First-principles data

Crystal, Space group, Functional, Unit cell volume (24 atoms) [Å³]
K3CuSb2, No. 4, r2SCAN, 837.4